{"compound": "Nb4 Si1 Te4", "space_group": "Pbam", "system": "T = 300 K", "method": "r²SCAN+rVV10", "median phonon group velocity (heat-carrying modes, κ_max direction) [km s⁻¹]": 2.2, "median heat-carrier lifetime in the most thermally conductive direction [ps]": 29}
{"compound": "As2 O6 Sr1", "space_group": "P-31m", "system": "T = 300 K", "method": "r²SCAN", "v_median of heat carriers along the axis of smallest κ [km s⁻¹]": 2.1, "τ_median of heat carriers along the axis of smallest κ [ps]": 13}